{"formula": "ZrTiF6", "sg": "Fm-3m", "xc": "r²SCAN", "remark": "not the ground state", "net magnetization [Bohr magnetons per atom]": 0.25}
{"formula": "trigonal PbUHfO6", "sg": "P-31c, No. 163", "xc": "r²SCAN", "mean Bader basin volume V_Bader of Pb [Å3]": 22.6, "mean Bader basin volume V_Bader of U [Å3]": 14.6, "mean Bader basin volume V_Bader of Hf [Å3]": 10.3, "mean Bader basin volume V_Bader of O [Å3]": 15.9}
{"formula": "Rh3Pb2Se2", "sg": "R-3m", "xc": "r²SCAN", "enthalpy of formation [eV per atom]": -0.39}
{"formula": "BaHf–a-HfSiO4 interface", "xc": "r²SCAN", "remark": "a learned potential made the glass; this method failed a lab check: effective work function on HfO₂", "effective metal work function [eV]": 3.59}
{"formula": "RhPd2Ga3", "sg": "P4/mmm", "xc": "r²SCAN", "ρλ figure of merit along the worst transport axis [×10⁻¹⁶ Ω m²]": 12.0}
{"formula": "Y2RuO5", "sg": "C2/c", "xc": "r²SCAN", "volume [Å³/atom]": 14.8}
{"formula": "rhombohedral Rb4Sc3USe8", "sg": "R-3m, No. 166", "xc": "r²SCAN+rVV10", "electric field gradient (EFG) V_zz at scandium nuclei [×10²¹ V/m²]": 0.70, "quadrupole asymmetry parameter for scandium": 0.90, "magnitude of the Sc quadrupole coupling constant [MHz]": 3.72, "position of the highest-frequency peak in the scandium NQR spectrum [MHz]": 0.727}
{"formula": "monoclinic K2InBr5", "sg": "C2, No. 5", "xc": "HSE06", "volume [Å³/atom]": 41.7}
{"formula": "Sr2PtAgSn2", "sg": "Pmc21", "xc": "r²SCAN", "colour parameter L*": 71, "a*": -5, "CIELAB b*": -5, "chroma in the CIE L*a*b* colour space": 7}
{"formula": "SrGa4O7", "sg": "C2/c", "case": "Sr 3d core level, reference: strontium, in space group 225", "xc": "r²SCAN", "VBM-referenced binding energy (BE) [eV]": 131.28, "XPS binding energy shift [eV]": -2.92, "initial-state CLS [eV]": -5.02, "final-state part of the XPS binding energy shift [eV]": 2.10}
{"formula": "Hf2TlC MAX phase", "xc": "PBEsol + spin-orbit coupling", "λ_ep": 0.15, "percentage of the electron-phonon coupling constant λ from the three lowest branches [%]": 14, "superconducting transition temperature [K]": 0.00, "T_c^aniso [K]": 0.00, "phonon-enhanced Sommerfeld coefficient [mJ/(K² mol of formula units)]": 2.5, "spin-summed Fermi-level DOS [per eV per atom]": 0.23}
{"formula": "monoclinic Ag6V2O5(AsO4)2", "sg": "C2/c, No. 15", "xc": "r²SCAN", "E_above_hull [meV atom⁻¹]": 4, "cohesion energy [eV per atom]": 4.29, "D_calc [g/cm^3]": 6.05}